formula, space group, case, method, remark, result, expt.
NdAlO3 perovskite, R-3c, -, r2SCAN meta-GGA, -, "share of the positive part of the expansion at 300 K that modes with a negative Grüneisen parameter cancel, by r2SCAN 0.00 %; mean linear thermal expansion at 300 K in the full quasi-harmonic approximation by r2SCAN 8.3 10⁻⁶/K; mismatch between 5 × 10⁻⁶/K and the mean linear thermal expansion from 300 to 1000 K by r2SCAN 4.69 10⁻⁶/K", "linear thermal expansion coefficient 10 10⁻⁶/K (trigonal, single crystal)"
hexagonal ScOsGe, P-62m, -, r2SCAN meta-GGA, -, mean ε2 of the transitions between bands from 800 to 2500 nm 10.3; mean absorption of a small sphere in water from 700 to 1350 nm 2.32 μm² per μm³; mean absorption of a small sphere in water from 400 to 700 nm 9.2 μm² per μm³, -
NiMnF6, R-3, (01-12) surface, r2SCAN+U, -, surface energy 0.47 J/m², -
ScBO3, C2/c, -, r2SCAN meta-GGA, -, shear modulus 111 GPa; Young's modulus 280 GPa, -
PdSi on a ZnTe (001) substrate, -, -, r2SCAN meta-GGA, -, interface energy 0.64 J/m², -
orthorhombic TaAl2, Pnma, -, optB86b-vdW, doubtful: it includes the strain energy of another functional's geometry, formation energy -0.26 eV per atom, -
rhombohedral Ba3In4O9, R32, -, r2SCAN meta-GGA, -, energy above hull 18 meV/atom; cohesive energy 4.82 eV/atom; density 6.83 g/cm³, -
orthorhombic Sr3SiO, Imma, -, r2SCAN+rVV10, -, percent change of axes for 1 percent of volume (a) 0.34; percent change of axes for 1 percent of volume (b) 0.36; percent change of axes for 1 percent of volume (c) 0.30, -
Sr2In2O5, C2/m, electrons, r2SCAN + SOC, -, Seebeck coefficient at 300 K (doping 1e+18 per cm³) -336 μV/K; Seebeck coefficient at 300 K (doping 1e+19 per cm³) -154 μV/K; Seebeck coefficient at 300 K (doping 1e+20 per cm³) -43 μV/K, -
Mg2VO3, Immm, -, DFT (PBEsol), -, formation energy -2.44 eV per atom, -
amorphous Se58Si23As11Te8, -, -, r2SCAN+rVV10, a learned potential made the glass, harmonic heat capacity (500 K) 0.340 J/(g K); harmonic heat capacity (600 K) 0.344 J/(g K), -
trigonal Zr6GeSb2, P31m, -, r2SCAN meta-GGA, -, lattice constant a 7.587 Å; lattice constant c 3.957 Å, -
monoclinic RbMnF4·H2O, C2/c, -, r2SCAN+U, -, "rms displacement at 298 K (Rb, a) 0.155 Å; rms displacement at 298 K (Rb, b) 0.152 Å; rms displacement at 298 K (Rb, c) 0.167 Å; rms displacement at 298 K (Mn, a) 0.104 Å; rms displacement at 298 K (Mn, b) 0.119 Å; rms displacement at 298 K (Mn, c) 0.127 Å", -
monoclinic Ti4Mn2Ga3C3, C2/c, -, r2SCAN meta-GGA, -, magnetisation 0.39 T; spin polarisation at Fermi level 17 %, -
BaSrMgAsP, Cmc21, at 600 K, r2SCAN+rVV10, -, lattice thermal conductivity 1.5 W/(m K); isotopically pure lattice thermal conductivity 1.5 W/(m K); lattice thermal conductivity in 100 nm grains 1.2 W/(m K); lattice thermal diffusivity 1.1 mm²/s; isochoric heat capacity 1.39 MJ/(m³ K); heat capacity weighted anharmonic linewidth percent of frequency 3.4, -
rhombohedral InSe, -, "free-standing 2D crystal, 3 layers", rVV10, -, cleavage energy 0.33 J/m², -
A-type La2O3, -, F-vacancy pair (F_{O}–V_{La}), HSE06 hybrid DFT, F_O–v_La can rearrange into a lower defect, net spin moment (charge -2) 0 μB; net spin moment (charge -3) 1 μB; net spin moment (charge -4) 0 μB, -
tetragonal Pd7SnAs2, I4/mmm, -, r2SCAN meta-GGA, -, nearest neighbours (Pd–As) 2.50 Å; nearest neighbours (Pd–Pd) 2.85 Å; nearest neighbours (Pd–Sn) 2.85 Å, -
cubic ZrCo4Zn, F-43m, -, r2SCAN meta-GGA, -, largest atomic moment 1.68 μB; magnetisation 0.84 T; size of the spin polarisation at Fermi level 60 %; lead of parallel spins over the best other order 50 meV per magnetic atom, -
RhAuAg4, Pmmm, -, DFT (PBEsol), -, formation energy 0.11 eV per atom, -
monoclinic Y2IrGa, P2_1/m, -, r2SCAN meta-GGA, -, elastic constant (C44) 30.2 GPa; elastic constant (C55) 18.8 GPa; elastic constant (C66) 40.7 GPa; elastic constant (C15) -3.7 GPa; elastic constant (C25) 0.5 GPa; elastic constant (C35) -3.0 GPa, -
orthorhombic BaAu3Al2, Cmcm, -, r2SCAN meta-GGA, -, absorption of a small sphere in water (400 to 700 nm) 19 μm²/μm³; absorption of a small sphere in water (700 to 1350 nm) 6.4 μm²/μm³, -
orthorhombic Mg2Rh3Ge, Cmmm, -, r2SCAN meta-GGA, -, unscreened plasma energy of free electrons 4.47 eV; least unscreened plasma energy over polarisations 4.04 eV; lowest plasmon 18.52 eV; plasmonic quality −ε1/ε2 at 633 nm 0.04; sunlight absorbed by an opaque piece 44 %; daylight through a 10 nm film 26 %, -
monoclinic Li3CoMnO6, C2, -, r2SCAN+U, -, electron mass (along [101]) 2.5 m_e; electron mass (along [10−1]) 5.3 m_e; electron mass (along b) 17 m_e, -
tetragonal LaCu2Zn2, I4/mmm, -, DFT (PBEsol), -, volume 17.6 Å³ per atom, -
orthorhombic Sc6Rh2Pd, Fmmm, -, r2SCAN meta-GGA, -, mean Bader charge (Sc) 1.13 e; mean Bader charge (Rh) -2.25 e; mean Bader charge (Pd) -1.98 e, -
zinc blende CoN, -, -, r2SCAN meta-GGA, -, net magnetic moment 0.00 μB per atom, -
monoclinic TiTeSe4, C2/m, -, r2SCAN+rVV10, -, shear modulus 18.3 GPa; Young's modulus 46.3 GPa; Poisson ratio 0.26; density 5.31 g/cm³; hydrostatic bulk modulus 26.3 GPa; universal anisotropy index 5.9, -
trigonal ZrNbCN, P3m1, -, vdW-DF3-opt2, -, density of states within about 0.4 eV of the Fermi level 0.290 states/eV per atom, -
Al2GeO4, Ama2, -, r2SCAN meta-GGA, -, isochoric specific heat at 298 K 0.633 J/(g K), -
orthorhombic Sc2AuS, Cmcm, -, r2SCAN meta-GGA, -, absorption of a small sphere in water (400 to 700 nm) 27 μm²/μm³; absorption of a small sphere in water (700 to 1350 nm) 8.3 μm²/μm³, -
SrSnGeO5, C2/c, holes, r2SCAN + SOC, -, highest power factor over relaxation time (300 K) 15 ×10¹⁰ W/(m K² s); highest power factor over relaxation time (600 K) 19 ×10¹⁰ W/(m K² s); highest power factor over relaxation time (900 K) 19 ×10¹⁰ W/(m K² s), -